GaIn3Fe2Mn2 (Fmmm)
functional: DFT (PBEsol)
remark: not the ground state
mean distance from In to its 12 nearest neighbours: 2.785 Å